Ba4ZrAs4 (P42/nmc)
functional: r²SCAN+rVV10
m* of holes parallel to the (001) plane: 0.74 m₀
mh* along c: 1.1 m₀

C₅H₅BrNO₄Re (P1̄), P = 2 GPa
functional: CAM-B3LYP
calculated energy band gap: 7.01 eV

platinum fluoride PtF₄ (P2/c)
functional: r²SCAN+rVV10
spin-orbit-corrected cohesive energy E_coh: 3.24 eV/atom

Ca3La5Se8 (R-3m)
functional: r²SCAN+rVV10
mean interband ε″ (800–2500 nm): 7.1

ScIr2In (Fm-3m)
functional: GW (G0W0@PBE)
DOS within ~0.2 eV of EF: 0.148 states/eV per atom

RbK₂Bi intermetallic (P6̄m2)
functional: r²SCAN+rVV10 shifted to the HSE06 gap
n⊥c (λ = 589 nm): 2.75
refractive index nc at 589 nm: 2.23

rubidium potassium neptunium bromide RbKNpBr₆ (P3̄1c)
functional: r²SCAN+U
magnetization: 0.092 T

Hf₂CuGa intermetallic (Fm3̄m), (110) slab, d_slab = 9.2 Å
functional: LDA
remark: doubtful: it includes the strain energy of another functional's geometry
surface energy: 2.00 J m⁻²

RuCo₂Al intermetallic (Fm3̄m)
functional: PBEsol
lowest optical-branch frequency at the BZ center (negative for an imaginary mode): 208.5 1/cm

Zn₂Ge₂As₃P (C2), germanium-site aluminum (Al_Ge), at the chemical potential limit most favorable to the defect
functional: r²SCAN with HSE06 band edges
energy of defect formation with the Fermi level at the gap centre: -0.09 eV

manganese vanadium oxide MnV₂O₄ (Fd3̄m)
functional: r²SCAN0
lattice constant a: 8.496 Å
lab value: a = 8.522 Å (cubic spinel, 298 K)

C12H36Br2P4Tc (I-42m)
functional: r²SCAN+rVV10
shortest C–H bond length: 1.09 Å
shortest C–P bond length: 1.83 Å
shortest Tc–P bond length: 2.41 Å
shortest Tc–Br bond length: 2.62 Å

Ba₃Sr₂Ag₂ intermetallic (C2/m)
functional: r2SCAN
B0: 13 GPa

Sc3In3HfSe8 (R-3m), at 300 K
functional: r²SCAN+rVV10
50% thermal conductivity accumulation frequency at 100 nm grain size: 55 1/cm
90% thermal conductivity accumulation frequency at 100 nm grain size: 220 1/cm

iron niobium oxide FeNbO₄ (Pbcn)
functional: r²SCAN+U
formation energy: -2.42 eV/atom

B-V₂O₅, n-type carriers
functional: HSE06+SOC
Seebeck coefficient (1e+18 cm⁻³ doping, 300 K): -639 uV/K
Seebeck coefficient (1e+19 cm⁻³ doping, 300 K): -441 uV/K
Seebeck coefficient (1e+20 cm⁻³ doping, 300 K): -246 uV/K
Seebeck coefficient (1e+21 cm⁻³ doping, 300 K): -72 uV/K

Ti₅Mo₃ intermetallic (P4/mmm)
functional: PBEsol
mean atomic volume: 15.8 Å^3/atom

SrMg intermetallic (Cmcm)
functional: r2SCAN
mean atomic volume: 39.4 Å^3/atom

MgHg2Se2S (Cmc21)
functional: HSE06+SOC
undoped Seebeck coefficient at 900 K in the density-of-states scattering model: -672 uV/K

ordered AlSb₀.₅As₀.₅ (P4/mmm), uniaxially strained by +2.4% along [110], zero transverse strain
functional: r2SCAN
DOS within ~0.2 eV of EF: 0.496 states/eV per atom
average electron speed at the Fermi level: 6.071 10⁵ m/s
σ (uniaxial, tension positive): 2.958 GPa

yttrium iodide Y₂I₃ (C2/m)
functional: r²SCAN+rVV10
single-crystal elastic constant C44: 10.9 GPa
single-crystal elastic constant C55: 6.8 GPa
single-crystal elastic constant C66: 9.8 GPa
single-crystal elastic constant C15: 1.2 GPa
single-crystal elastic constant C25: -0.9 GPa
single-crystal elastic constant C35: -2.3 GPa

Ba₄Mg₃Al intermetallic (P4/mmm)
functional: r2SCAN
colour parameter L*: 79
CIELAB a* (+ red, − green): -2
yellowness (b*): 2
CIE 1976 a,b chroma: 3

Ge4SeS3 (Pm)
functional: r²SCAN+SOC
remark: The undoped crystal's own electrons and holes change the coefficient by 10 μV/K or more up to 10¹⁹ per cm³ at 900 K, and the second set's often at heavier doping and lower temperature too. Those values hang on the gap, and on giving electrons and holes the same relaxation time. r2SCAN usually makes a gap too narrow. HSE06 gives these bands a gap of 1.05 eV
Seebeck coefficient S of the undoped material at 600 K: -47 uV/K
Seebeck coefficient S of the undoped material at 900 K: -22 uV/K

P63mc Ru7B3(10-10) on I4/mmm Ba4As2O(001)
functional: r²SCAN+rVV10
d_min (film–substrate): 2.40 Å
interfacial dipole energy: 2.38 eV